DFT results

Ca3MgTe4 in Cmmm, (201) surface, ending in Te over Ca3MgTe2 by r2SCAN+rVV10 → shift of the outer Te atoms toward the vacuum, relative to the slab midplane -0.01 Å
AlOSc₃ in Cmmm by HSE → heat of formation -1.5 eV atom⁻¹